DFT results

| Crystal | Space group | System | observed | Theory | Remark | Result |
|---|---|---|---|---|---|---|
| tetragonal MnMgSe2 | No. 115 | (100) surface plane, MgSe-terminated, with MnSe beneath, from the bulk band edges | - | r2SCAN+rVV10 | - | surface ionization potential 6.14 eV |
| tetragonal FeB | No. 141 | - | FeB (Pnma): density 6.75 g/cm³ | r²SCAN | - | theoretical density 6.80 g/cm3; formation energy ΔE_cp relative to the most competing phases 8 meV per atom; energy of cohesion 5.68 eV atom⁻¹; density of states at the Fermi level 0.42 per eV per atom |
| tetragonal BiMg8 | No. 139 | - | - | r²SCAN | - | DOS at E_F 0.39 per eV per atom |
| LaYS2F2 | P4mm | - | - | r²SCAN | signs depend on the cell's orientation | Pockels coefficient r33 -0.71 pm/V; Pockels coefficient r51 0.13 pm/V; Pockels coefficient r13 0.06 pm/V |
| monoclinic BaTeSe3 | No. 11 | - | - | r2SCAN+rVV10 shifted to the HSE06 gap | - | calculated absorption threshold measured from the band-gap energy 0.51 eV; direct absorption edge (α = 10 μm⁻¹) 2.26 eV; direct contribution to the absorption coefficient at 589 nm 3.0 per μm; ideal solar conversion efficiency of a 0.5 micron thick PV cell without phonon-assisted absorption 19.1 % |
| cubic Al4ScY | No. 216 | - | - | AM05+U | - | cell volume per atom 18.8 Å3/atom |
| tetragonal AlInHgTe4 | No. 82 | - | - | r2SCAN+rVV10 | - | principal component of the electric field gradient at the indium site 1.75 ×10²¹ V/m²; electric field gradient asymmetry η at the indium nucleus 0.00; absolute value of eQV_zz/h at the indium nucleus 32.8 MHz; frequency of the uppermost In NQR line 5.46 MHz; principal component of the electric field gradient at the aluminum site -0.35 ×10²¹ V/m²; electric field gradient asymmetry η at the aluminum nucleus 0.00 |
| ZnSiAsP | I212121 | - | - | r2SCAN shifted to the HSE06 gap | - | n_a(589 nm) 3.46; refractive index at 589 nm for light polarized along b 3.45; refractive index for 589 nm light polarised parallel to the c-axis 3.51 |
| tetragonal Al8Fe4Sr | No. 139 | - | - | r²SCAN | - | B_0 96 GPa |
| cubic Fe11Si5 | No. 221 | - | - | r²SCAN | - | total magnetic moment per atom 0.99 μB/atom |
| trigonal ordered LaPd2In0.5Ga0.5 | No. 164 | - | - | r²SCAN | - | ε_1 at 633 nm -4.4; imaginary part of the dielectric function at 633 nm 8.3 |
| ZnTe/AlSb0.6875As0.3125 interface on a (110) InAs substrate | - | - | - | HSE06 + SOC | - | valence band lineup (ZnTe measured from AlSb0.6875As0.3125) -0.311 eV; calculated band gap E_g of ZnTe 1.99 eV; calculated band gap E_g of AlSb0.6875As0.3125 1.48 eV |